LuAgTe2 in P-3m1 / DFT (PBEsol) / unit cell volume (4 atoms): 106.1 Å³ / volume per atom: 26.53 Å³
SiPN3 in Cc / r2SCAN meta-GGA / unit cell volume: 224.4 Å³ / number of atoms in the cell: 20
MgZn3O4 in Pm / MACE-MPA-0 (machine-learned potential) / unit cell volume: 98.69 Å³ / number of formula units Z: 1
cubic rubidium tantalate / r²SCAN+D3(BJ)-ATM / unit cell volume: 65.27 Å³ / number of atoms in the cell: 5 / volume per atom: 13.05 Å³
NiFe7N2 in P4/mmm / DFT (PBE) / unit cell volume: 107.9 Å³ / number of formula units Z: 1
CsCl-type HfOs / DFT (PBE) / unit cell volume: 34.66 Å³ / number of atoms in the cell: 2 / volume per atom: 17.33 Å³
Sn4S2SeTe in Pm / PET-OMAD-S (machine-learned potential) / unit cell volume: 209.8 Å³ / number of atoms in the cell: 8
CsNa2YBi2 in Pbcm / r2SCAN meta-GGA / unit cell volume (24 atoms): 946.8 Å³
Al2InN3 in Immm / PET-OMAD-S (machine-learned potential) / unit cell volume (Z = 2): 117.9 Å³ / volume per atom: 9.826 Å³
Nb4ZnC2As in P-6m2 / PET-OMAD-S (machine-learned potential) / unit cell volume (Z = 1): 113.2 Å³
LaYAl2O6 in R32 / vdW-DF-cx / unit cell volume (hexagonal axes): 318.4 Å³ / number of atoms in the cell: 30
PdAu3 in Imm2 / r2SCAN meta-GGA / unit cell volume: 269.5 Å³ / number of formula units Z: 4 / volume per atom: 16.84 Å³
Ti3Cu2Pb3 in P-62m / HISS / unit cell volume: 149.3 Å³ / number of formula units Z: 1
Bi2SeTe2 in R-3m / DFT-LDA / unit cell volume (hexagonal axes, 15 atoms): 470.0 Å³
diindium monoxide (In2O) in P6222 / r2SCAN meta-GGA / unit cell volume (Z = 3): 205.3 Å³ / volume per atom: 22.81 Å³
Al2Cu in P2/m / DFT (PBEsol) / unit cell volume: 85.61 Å³ / number of formula units Z: 2 / volume per atom: 14.27 Å³
Mg2Ga2S5 in P-3m1 / PET-OMat-S+D3(BJ) (machine-learned potential) / unit cell volume: 179.2 Å³ / number of formula units Z: 1 / volume per atom: 19.91 Å³
Ta5In11 in P4mm / DFT (PBEsol) / unit cell volume: 320.9 Å³ / number of formula units Z: 1
Cu2BeSnTe4 in I-4 / r²SCAN+rVV10 / unit cell volume: 426.4 Å³ / number of atoms in the cell: 16
Au2GeSeS2 in Cmc21 / r²SCAN+rVV10 / unit cell volume: 566.2 Å³ / number of formula units Z: 4
Ba2Bi2O5 in Ima2 / MACE-MPA-0 (machine-learned potential) / unit cell volume (36 atoms): 733.7 Å³
SnSiO4 in Cmmm / DFT (PBE) / unit cell volume: 123.4 Å³ / number of formula units Z: 2 / volume per atom: 10.28 Å³
Heusler Ni2FeSn / r2SCAN meta-GGA / unit cell volume: 211.5 Å³ / number of formula units Z: 4
ZrTaSe4 in C2/m / r²SCAN+rVV10 / unit cell volume: 285.4 Å³ / number of atoms in the cell: 12
FrNaTe in P4/nmm / DFT (PBEsol) / unit cell volume (Z = 2): 240.9 Å³ / volume per atom: 40.16 Å³
BeFe4S5 in P4/n / r²SCAN+rVV10 / unit cell volume: 362.4 Å³ / number of atoms in the cell: 20 / volume per atom: 18.12 Å³
Al2AsP in Imm2 / DFT (PBEsol) / unit cell volume: 136.5 Å³ / number of formula units Z: 2
ScV2N2Br in P-6m2 / PET-OMat-S (machine-learned potential) / unit cell volume (Z = 1): 79.69 Å³ / volume per atom: 13.28 Å³
IrPdNi4Ge4Si2 in I4mm / r2SCAN meta-GGA / unit cell volume: 330.8 Å³ / number of atoms in the cell: 24
AcH2 in Fm-3m / SevenNet-l3i5 (machine-learned potential) / unit cell volume (12 atoms): 206.1 Å³
YBi(BO3)2 in R-3 / r2SCAN meta-GGA / unit cell volume (hexagonal axes): 373.2 Å³ / number of atoms in the cell: 30
Zr2Ta3NbN2 in P4mm / r²SCAN+SOC / unit cell volume: 123.0 Å³ / number of formula units Z: 1